First-principles data

crystal & symmetry & case & method & result \\
\hline
monoclinic SrSi$_{7}$N$_{10}$ & Pc, #7 & C$_{N}$, site 2a at 0.63 0.13 0.3, in the growth that favours it most & r2SCAN with HSE06 band edges & formation energy ΔE$_{f}$ with the Fermi level at the center of the bandgap 1.40 eV \\
rhombohedral ordered Ta$_{1.5}$Nb$_{1.5}$Sn & R32, #155 & (10$\bar{1}$4) face & r2SCAN & work function φ 3.96 eV \\
orthorhombic lanthanum cobalt germanide LaCoGe$_{2}$ & Cmcm, #63 & - & r2SCAN & magnetization M 0.00 Bohr magnetons per atom \\
tetragonal manganese rhodium antimonide Mn$_{3}$Rh$_{4}$Sb & I4/mmm, #139 & - & r2SCAN & mean atoms-in-molecules (AIM) basin volume for Mn 10.6 Å^3; mean atoms-in-molecules (AIM) basin volume for Rh 17.4 Å^3; mean atoms-in-molecules (AIM) basin volume for Sb 16.1 Å^3 \\